{"compound": "Li4ZnN2", "space_group": "R-3m", "method": "TM", "unit-cell volume (hexagonal axes, 21 atoms) [Å³]": 211.5}
{"compound": "Y4RhPd3", "space_group": "Pmm2", "method": "DFT-r2SCAN", "unit-cell volume [Å³]": 175.7, "number of formula units Z": 1, "volume per atom [Å³]": 21.96}